| crystal | space group | system | theory | remark | result | expt. |
|---|---|---|---|---|---|---|
| cubic Pt3O4 | Pm-3n | - | r2SCAN | - | density 12.32 g/cm³; decomposition energy ΔE_d (compound minus competing phases) -40 meV per atom; atomisation energy per atom 4.63 eV/atom; density of states at the Fermi level 0.61 per eV per atom | Pt3O4 (cubic): density = 12.3 g/cm³ |
| CdNi2F6 | P-31m | - | r²SCAN+U | - | density 5.11 g/cm³; decomposition energy ΔE_d (compound minus competing phases) 17 meV per atom | - |
| tetragonal ZrOTe | P4/nmm | - | r²SCAN+rVV10 | - | density 6.53 g/cm³; decomposition energy ΔE_d (compound minus competing phases) 21 meV per atom; atomisation energy per atom 6.19 eV/atom | - |
| Cu3SF | P-1 | - | r²SCAN+rVV10 | - | density 5.99 g/cm³; decomposition energy ΔE_d (compound minus competing phases) 67 meV per atom; atomisation energy per atom 3.89 eV/atom; density of states at the Fermi level 0.23 per eV per atom | - |
| trigonal Zr2Ag2Al | P-3m1 | - | r2SCAN | - | density 7.23 g/cm³; decomposition energy ΔE_d (compound minus competing phases) 259 meV per atom; atomisation energy per atom 4.15 eV/atom; density of states at the Fermi level 0.91 per eV per atom | - |
| Ta13W6Pb | I4/mmm | - | PBEsol | - | density 17.34 g/cm³; decomposition energy ΔE_d (compound minus competing phases) 38 meV per atom; density of states at the Fermi level 0.92 per eV per atom | - |
| orthorhombic Y2ZrO5 | Pnma | - | r2SCAN | - | density 5.08 g/cm³; decomposition energy ΔE_d (compound minus competing phases) 77 meV per atom; atomisation energy per atom 7.29 eV/atom | - |
| Mn4FeAl5 | C2/m | - | r2SCAN | - | density 4.98 g/cm³; decomposition energy ΔE_d (compound minus competing phases) 4 meV per atom; atomisation energy per atom 3.86 eV/atom; density of states at the Fermi level 0.47 per eV per atom | - |
| VO2(B) | C2/m | - | r²SCAN+U | - | density 4.03 g/cm³; decomposition energy ΔE_d (compound minus competing phases) 8 meV per atom; density of states at the Fermi level 0.25 per eV per atom | density = 4.05 g/cm³ (VO2(B)) |
| trigonal ordered Mg0.5Cd0.5Be2Te3 | P3m1 | - | r2SCAN | - | density 4.932 g/cm³; avg. NN distance r_NN 2.500 Å; length of lattice vector a 4.173 Å; unit cell dimension c 20.95 Å; average Be-site bond length (4 nearest neighbors) 2.506 Å | - |
| rhombohedral Sr2PtGeO6 | R-3 | - | r2SCAN | - | density 7.59 g/cm³; decomposition energy ΔE_d (compound minus competing phases) 93 meV per atom; atomisation energy per atom 5.03 eV/atom | - |
| B3 BeS | - | -1% uniaxial deformation along [001] | r2SCAN | - | density 2.368 g/cm³; avg. NN distance r_NN 2.107 Å; smallest first-neighbour distance of sulfur 2.107 Å; maximum first-shell bond length around sulfur 2.107 Å; average transverse strain 0.287 % | unstrained BeS (cubic, F-43m): density = 2.36 g/cm³ (298 K) |
| trigonal NbSeS | P3m1 | superlattice with a 2 + 2 repeat | r²SCAN+D3(BJ) | - | density 5.450 g/cm³; avg. NN distance r_NN 2.535 Å; length of lattice vector a 3.416 Å; unit cell dimension c 12.29 Å; average distance between S and its 3 nearest neighbours 2.482 Å; average distance between Se and its 3 nearest neighbours 2.587 Å | - |
| hexagonal LiCaSeI | P6_3mc | - | r2SCAN | - | density 3.61 g/cm³; decomposition energy ΔE_d (compound minus competing phases) 69 meV per atom; atomisation energy per atom 3.65 eV/atom | - |
| trigonal Ga2AlN2As | P3m1 | - | r2SCAN | - | density 5.173 g/cm³; avg. NN distance r_NN 2.034 Å; length of lattice vector a 3.395 Å; unit cell dimension c 8.662 Å; average As-site bond length (4 nearest neighbors) 2.339 Å | - |
| SrTiIrIn | F-43m | - | PBEsol | - | density 9.603 g/cm³; avg. NN distance r_NN 2.918 Å; length of lattice vector a 6.739 Å; average Sr-site bond length (8 nearest neighbors) 2.918 Å | - |
| tetragonal Ba2MnPd3Sb4 | P-4m2 | - | r²SCAN+rVV10 | - | density 7.69 g/cm³ | - |
| monoclinic Ta2Se3 | P2_1/m | - | r2SCAN | - | density 9.77 g/cm³; decomposition energy ΔE_d (compound minus competing phases) 19 meV per atom; atomisation energy per atom 5.55 eV/atom; density of states at the Fermi level 0.38 per eV per atom | density = 10.04 g/cm³ (Mo2S3 type, X-ray density, X-ray diffraction) |
| hexagonal WO3 | P6 | - | r2SCAN | - | density 6.78 g/cm³; decomposition energy ΔE_d (compound minus competing phases) 7 meV per atom; atomisation energy per atom 6.43 eV/atom | WO3 (P21/c): density = 7.16 g/cm³ (crystalline, approximate), cohesive energy = 2439.8 kJ/mol, or 6.3217 eV per atom (standard enthalpy of atomisation at 298 K) |
| cubic Ba2InIrO6 | Fm-3m | - | r2SCAN | - | density 8.09 g/cm³ | - |
| melt-quenched amorphous Si38Zr62 | - | - | r2SCAN | a learned potential made the glass | density 5.69 g/cm³ | - |
| rhombohedral ordered PbSe0.8Te0.2 | R3m | - | r2SCAN | - | density 6.211 g/cm³; avg. NN distance r_NN 2.884 Å; length of lattice vector a 4.234 Å; unit cell dimension c 76.42 Å; average Pb-site bond length (4 nearest neighbors) 3.055 Å | - |
| Li2CdSiO4 | Pmn21 | - | r2SCAN | - | density 4.15 g/cm³; atomisation energy per atom 4.92 eV/atom | - |
| glassy Ga0.79Ge0.21O1.605 | - | - | r²SCAN+rVV10 | a learned potential made the glass | density 4.997 g/cm³; elastic modulus 96.406 GPa; mean coordination of the cations 4.605; average distance between bonded atoms 1.872 Å; ΔE_f -1.921 eV/atom | - |
| glassy Zr0.5Ti0.42La0.08O1.96 | - | - | r²SCAN+rVV10 | a learned potential made the glass | density 5.00 g/cm³ | - |
| tetragonal ordered Hf0.2Ti0.8N | I4/m | - | r2SCAN | - | density 7.33 g/cm³; decomposition energy ΔE_d (compound minus competing phases) 25 meV per atom; atomisation energy per atom 6.82 eV/atom; density of states at the Fermi level 0.43 per eV per atom | - |
| orthorhombic SiTe | Cmc2_1 | - | r²SCAN+rVV10 | - | density 4.51 g/cm³; decomposition energy ΔE_d (compound minus competing phases) 58 meV per atom; atomisation energy per atom 3.68 eV/atom | - |
| monoclinic Ti3TaSi4 | Pm | - | r2SCAN | - | density 6.13 g/cm³; decomposition energy ΔE_d (compound minus competing phases) 17 meV per atom; atomisation energy per atom 5.79 eV/atom; density of states at the Fermi level 0.47 per eV per atom | - |
| orthorhombic Y3MoO7 | C222_1 | - | r²SCAN+U | - | density 5.48 g/cm³ | - |
| melt-quenched amorphous B12Fe68Si20 | - | - | r2SCAN | a learned potential made the glass; some cells are partly ordered | density 6.75 g/cm³ | - |
| melt-quenched amorphous B28Co52Cr20 | - | - | r2SCAN | a learned potential made the glass | density 7.57 g/cm³ | - |
| Nd8NiCr7O24 | P-1 | - | r²SCAN+U | - | density 7.05 g/cm³; decomposition energy ΔE_d (compound minus competing phases) 6 meV per atom | - |